Calculated properties

Calculations on beta-tellurium trioxide (uniaxially strained by +3% along [0001], zero transverse strain) with GGA-PBEsol (remark: doubtful) yield an ε∞ (isotropic average) of 5.588 and a mean long-wavelength refractive index of 2.364. Calculations on cubic intermetallic KBaHgBi (F-43m) with GGA-PBEsol (remark: doubtful) yield an ε∞ (isotropic average) of 20.61 and a mean long-wavelength refractive index of 4.540. Calculations on monoclinic Cs2ThIBr5 (Cm) with GGA-PBEsol yield an ε∞ (isotropic average) of 3.425 and a mean long-wavelength refractive index of 1.851. With PBEsol+D3(BJ), we obtain for tetragonal Sr2IrH5 (strontium iridium hydride) (I4mm) (remark: doubtful) an ε∞ (isotropic average) of 8.149 and a mean long-wavelength refractive index of 2.855.